Simulation summary

Crystal  Space group  Theory  net spin moment [μB/atom]
LaNiSn  Pnma, No. 62  r²SCAN  0.00
Sc3Mg2Co  Cmmm  r²SCAN  0.00